When ScP₃O₉ (scandium metaphosphate) [Cc] is calculated with r²SCAN, the main component V_zz of the EFG tensor at Sc is -1.04 ×10²¹ V/m², the Sc quadrupolar asymmetry parameter η_Q is 0.60, the Sc quadrupolar coupling constant C_Q (absolute value) is 5.52 MHz and the highest-frequency Sc NQR line is 1.14 MHz. We ran PET-MAD-S 1.6 (machine-learned potential) on the Fr₂WOCl₅ (100) surface [I4mm] (3.6 Å thick layer) and found that its surface energy γ is 0.22 J/m2. When phenanthrene (C₁₄H₁₀) is calculated with r2SCAN with spin–orbit coupling, the valence-band spin splitting is 0.00 meV and the spin splitting of the conduction band is 0.00 meV. We ran r²SCAN on CaLaPtCu [Amm2] and found that its main component V_zz of the EFG tensor at Ca is -0.61 ×10²¹ V/m², its Ca quadrupolar asymmetry parameter η_Q is 0.58, its Ca quadrupolar coupling constant C_Q (absolute value) is 0.600 MHz, its highest-frequency Ca NQR line is 0.124 MHz, its main component V_zz of the EFG tensor at La is 6.10 ×10²¹ V/m² and its La quadrupolar asymmetry parameter η_Q is 0.96. When Zn2CoO4 [P4122] (at 300 K) is calculated with r2SCAN+U, the percentage ratio of third-order to harmonic forces under classical thermal sampling is 16, the four-phonon scattering as a percentage of all scattering of heat-carrying phonons is 5 and the wave-like tunneling share of κ_L in percent is 4. We ran r²SCAN on La₂Ni₄AsP₃ [P4̄m2] and found that its ΔH_f is -1.01 eV per atom. When ScHf₂TaC₄ [P2/m] is calculated with HSE06, the electronic density of states near the Fermi level (within about 0.2 eV) is 0.103 states/eV per atom. When Ca₂Pt₂Ga [C2/c] is calculated with r²SCAN, the vibrational contribution to the free energy at 50 K is 25 meV atom⁻¹, the vibrational contribution to the free energy at 100 K is 19 meV atom⁻¹, the vibrational contribution to the free energy at 200 K is -4 meV atom⁻¹, the vibrational contribution to the free energy at 298 K is -38 meV atom⁻¹, the vibrational contribution to the free energy at 600 K is -187 meV atom⁻¹ and the vibrational contribution to the free energy at 1000 K is -445 meV atom⁻¹.